- Pd₃AuAl₄ (R3): DFT (r2SCAN) unscreened free-electron (Drude) plasma energy 4.84 eV, smallest eigenvalue of the unscreened plasma frequency tensor 4.72 eV, energy of the lowest plasmon mode 18.04 eV, solar-weighted absorptance of an optically thick sample 44 %, daylight transmittance of a 10 nm film 25 %, hyperbolic window width 0.00 eV
- Sr2ScPd3Sb4 (P-4m2): DFT (r2SCAN) unscreened free-electron (Drude) plasma energy 3.38 eV, smallest eigenvalue of the unscreened plasma frequency tensor 1.25 eV, energy of the lowest plasmon mode 13.32 eV, solar-weighted absorptance of an optically thick sample 55 %, daylight transmittance of a 10 nm film 37 %, hyperbolic window width 0.18 eV
- ScIrPtZn (Pmmm): DFT (r2SCAN) unscreened free-electron (Drude) plasma energy 4.13 eV, smallest eigenvalue of the unscreened plasma frequency tensor 3.92 eV, energy of the lowest plasmon mode 13.63 eV, plasmonic quality factor −ε_1/ε_2 at 633 nm 0.04, solar-weighted absorptance of an optically thick sample 41 %, daylight transmittance of a 10 nm film 18 %
- MgGa₂ (Cmmm): DFT (r2SCAN) unscreened free-electron (Drude) plasma energy 8.96 eV, smallest eigenvalue of the unscreened plasma frequency tensor 8.72 eV, energy of the lowest plasmon mode 13.53 eV, plasmonic quality factor −ε_1/ε_2 at 633 nm 1.7, solar-weighted absorptance of an optically thick sample 13 %, daylight transmittance of a 10 nm film 11 %
- BaPd₂In₅ (Immm): DFT (r2SCAN) unscreened free-electron (Drude) plasma energy 4.58 eV, smallest eigenvalue of the unscreened plasma frequency tensor 3.95 eV, energy of the lowest plasmon mode 11.12 eV, plasmonic quality factor −ε_1/ε_2 at 633 nm 0.66, solar-weighted absorptance of an optically thick sample 33 %, daylight transmittance of a 10 nm film 26 %
- Ca₂GaN (P2₁/m): DFT (r2SCAN) unscreened free-electron (Drude) plasma energy 3.72 eV, smallest eigenvalue of the unscreened plasma frequency tensor 0.47 eV, energy of the lowest plasmon mode 11.03 eV, solar-weighted absorptance of an optically thick sample 57 %, daylight transmittance of a 10 nm film 59 %, hyperbolic window width 1.66 eV
- VMo₁₄Cr (P4/mmm): DFT (r2SCAN) unscreened free-electron (Drude) plasma energy 6.87 eV, energy of the lowest plasmon mode 11.17 eV, solar-weighted absorptance of an optically thick sample 34 %, daylight transmittance of a 10 nm film 13 %, hyperbolic window width 0.00 eV, average interband ε₂ between 800 and 2500 nm 27
- CaAgGa₆ (P4/mmm): DFT (r2SCAN) unscreened free-electron (Drude) plasma energy 5.57 eV, smallest eigenvalue of the unscreened plasma frequency tensor 3.71 eV, energy of the lowest plasmon mode 13.04 eV, plasmonic quality factor −ε_1/ε_2 at 633 nm 0.28, solar-weighted absorptance of an optically thick sample 32 %, daylight transmittance of a 10 nm film 20 %
- BaPtZn2Ga (Imm2): DFT (r2SCAN) unscreened free-electron (Drude) plasma energy 4.75 eV, smallest eigenvalue of the unscreened plasma frequency tensor 3.38 eV, energy of the lowest plasmon mode 11.25 eV, plasmonic quality factor −ε_1/ε_2 at 633 nm 0.68, solar-weighted absorptance of an optically thick sample 32 %, daylight transmittance of a 10 nm film 29 %
- SrAgZn2In (Imm2): DFT (r2SCAN) unscreened free-electron (Drude) plasma energy 5.98 eV, smallest eigenvalue of the unscreened plasma frequency tensor 5.44 eV, energy of the lowest plasmon mode 10.35 eV, plasmonic quality factor −ε_1/ε_2 at 633 nm 1.0, solar-weighted absorptance of an optically thick sample 28 %, daylight transmittance of a 10 nm film 34 %
- Hf₃Cu₂In₃ (P6̄2m): DFT (r2SCAN) unscreened free-electron (Drude) plasma energy 2.63 eV, smallest eigenvalue of the unscreened plasma frequency tensor 2.40 eV, energy of the lowest plasmon mode 13.93 eV, solar-weighted absorptance of an optically thick sample 44 %, daylight transmittance of a 10 nm film 22 %, hyperbolic window width 0.00 eV
- Y₂PdAl₃ (P6₃/mmc): DFT (r2SCAN) unscreened free-electron (Drude) plasma energy 3.63 eV, smallest eigenvalue of the unscreened plasma frequency tensor 3.39 eV, energy of the lowest plasmon mode 14.80 eV, plasmonic quality factor −ε_1/ε_2 at 633 nm 0.07, solar-weighted absorptance of an optically thick sample 43 %, daylight transmittance of a 10 nm film 27 %